crystal; case; functional; (+/0) level relative to the valence band maximum [eV]; (0/2-) level relative to the valence band maximum [eV]
baddeleyite-type hafnium(IV) oxide; Sn_Hf center; PBE0; 0.54; 4.94